Calculations on orthorhombic Ti3Sn with r2SCAN yield a DOS(E_F) (with SOC) of 0.56 per eV per atom.
With r2SCAN, we obtain for intermetallic ScRh4Sn3 (I4/mmm) a DOS(E_F) (with SOC) of 0.52 per eV per atom.
With r2SCAN, we obtain for intermetallic V5Ru6Ir (Immm) a DOS(E_F) (with SOC) of 0.75 per eV per atom and an atomisation energy per atom including spin-orbit effects of 5.80 eV/atom.
Calculations on intermetallic Nb2WPd (Cmmm) with r2SCAN yield a DOS(E_F) (with SOC) of 0.55 per eV per atom.
Calculations on intermetallic Ni2TaSn (P6_3/mmc) with r2SCAN yield a DOS(E_F) (with SOC) of 0.61 per eV per atom.
With r2SCAN+U, we obtain for thallium manganese oxide (TlMn2O4) (C2/c) a DOS(E_F) (with SOC) of 0.14 per eV per atom.
With r2SCAN, we obtain for intermetallic Ba4Pd2Au (I-42d) a DOS(E_F) (with SOC) of 0.60 per eV per atom.
Calculations on SbAs2 (C2/m) with r2SCAN+rVV10 yield a DOS(E_F) (with SOC) of 0.07 per eV per atom.